Calculated properties

According to r2SCAN, BiO6ScSr2 (space group P21/c, no. 14) has a total spin moment per formula unit of 0.00 μB. At the AM05 level, Mn4S2TeSe (space group P-6m2) (remark: not the ground state) shows a net magnetic moment of 15.25 μB/formula unit. According to PBEsol, Co3Ni (space group Pm-3m, no. 221) has a total spin moment per formula unit of 5.55 μB. At the r2SCAN+rVV10 level, HgMo3Se6 (space group P-6m2, no. 187) shows a net magnetic moment of 0.00 μB per formula unit. At the r2SCAN+U level, LiBaVF6 (space group C2) shows a net magnetic moment of 2.00 μB per formula unit. According to r2SCAN+rVV10, C2HgN2 (space group I-42d, no. 122) has a magnetic moment per formula unit of 0.00 μB. At the r2SCAN0 level, Ba7Ca8ZnO16 (space group P21) shows a magnetic moment per formula unit of 0.00 μB. At the LDA level, Co3Fe4Mn (space group Im-3m, no. 229) (remark: another spin order may be lower) shows a magnetic moment of 16.82 μB per formula unit. According to r2SCAN, orthorhombic perovskite CaCrO3 has a net magnetic moment of 0.00 μB per formula unit. At the r2SCAN level, MoNb7Te16Ti2 (space group P-6m2, no. 187) (remark: the magnetic order is undecided) shows a total magnetic moment per formula unit of 2.04 μB. According to r2SCAN, Sc3Ir2Cu (space group P-3m1) has a total magnetic moment of 0.00 μB per formula unit. At the r2SCAN level, BaGd2O5Pt (space group P4/mbm, no. 127) shows a total spin moment per formula unit of 0.00 μB.